We ran Boltzmann equation in r2SCAN on CoMgF6 in R-3 (remark: without scattering by spins) and found that its lattice thermal conductivity anisotropy κ_max/κ_min at 300 K (r2SCAN) is 1.38, its lowest directional κL at 300 K (r2SCAN) is 4.84 W/m-K and its mean κ_lat at T = 300 K obtained by solving the phonon Boltzmann equation with r2SCAN force constants is 5.44 W/m-K.